| formula | symmetry | system | theory | average volume per atom [A^3/atom] |
|---|---|---|---|---|
| orthorhombic MnAl$_{6}$ | - | -1.5% uniaxial strain along [001] | HSE06 | 14.8 |
| orthorhombic Mg$_{2}$Pd$_{3}$Al | #65 | - | r2SCAN | 15.2 |
| Mg4TeSeS10 | P-1 | at 3 GPa | PET-MAD-S 1.6 (machine-learned potential) | 20.2 |
| rhombohedral Ba$_{2}$SrH$_{3}$O$_{3}$Br$_{3}$ | #146 | +1% uniaxial strain along [11-20] | r2SCAN | 21.3 |